First-principles data

Task: estimate the PBEsol result for Zn4AuCu (P4/mmm).
Answer: cell volume V 83.01 Å³, number of atoms in the cell 6 and volume per atom 13.84 Å³